DFT-r2SCAN run on NbMn12 [I-4m2] finished: mean Bader effective charge QB of Nb = 0.77 e, mean Bader effective charge QB of Mn = -0.06 e
DFT-r2SCAN run on MgNbRu₂ [P4/mmm, #123] finished: mean Bader effective charge QB of Mg = 1.59 e, mean Bader effective charge QB of Nb = 1.14 e, mean Bader effective charge QB of Ru = -1.37 e
DFT-r2SCAN run on CaYAgAu [F-43m] finished: mean Bader effective charge QB of Ca = 1.35 e, mean Bader effective charge QB of Y = 1.66 e, mean Bader effective charge QB of Ag = -1.22 e, mean Bader effective charge QB of Au = -1.79 e
r2SCAN+rVV10 run on C₂₄H₂₂Cl₆N₆O₄Zn [C2, #5] finished: mean Bader effective charge QB of Zn = 1.21 e, mean Bader effective charge QB of C = 0.39 e, mean Bader effective charge QB of O = -1.10 e, mean Bader effective charge QB of N = -0.99 e, mean Bader effective charge QB of H = 0.09 e, mean Bader effective charge QB of Cl = -0.39 e
r2SCAN+rVV10 run on C2HO2Cl3 [P21/c] finished: mean Bader effective charge QB of C = 1.10 e, mean Bader effective charge QB of H = 0.67 e, mean Bader effective charge QB of O = -1.22 e, mean Bader effective charge QB of Cl = -0.14 e
DFT-r2SCAN run on Ba₂Au₅Ga₂ [P4/mmm, #123] finished: mean Bader effective charge QB of Ba = 1.38 e, mean Bader effective charge QB of Au = -0.72 e, mean Bader effective charge QB of Ga = 0.41 e
DFT-r2SCAN run on Y₄Co₃C₅ [C2/m, #12] finished: mean Bader effective charge QB of Y = 1.76 e, mean Bader effective charge QB of Co = -0.31 e, mean Bader effective charge QB of C = -1.22 e
DFT-r2SCAN run on Sr2PtGa3 [Fmmm] finished: mean Bader effective charge QB of Sr = 1.40 e, mean Bader effective charge QB of Pt = -1.47 e, mean Bader effective charge QB of Ga = -0.44 e
r2SCAN+rVV10 run on CuMnTe₂ [P4̄m2, #115] finished: mean Bader effective charge QB of Cu = 0.24 e, mean Bader effective charge QB of Mn = 0.92 e, mean Bader effective charge QB of Te = -0.58 e
DFT-r2SCAN run on HfTi2Ni2Pd2As4 [Pm] finished: mean Bader effective charge QB of Hf = 1.71 e, mean Bader effective charge QB of Ti = 1.47 e, mean Bader effective charge QB of Ni = -0.18 e, mean Bader effective charge QB of Pd = -0.45 e, mean Bader effective charge QB of As = -0.85 e
DFT-r2SCAN run on Fe₃Co₅ [R3̄m, #166] finished: mean Bader effective charge QB of Fe = 0.26 e, mean Bader effective charge QB of Co = -0.16 e
r2SCAN+rVV10 run on MoS2 [P63/mmc] finished: mean Bader effective charge QB of Mo = 1.31 e, mean Bader effective charge QB of S = -0.66 e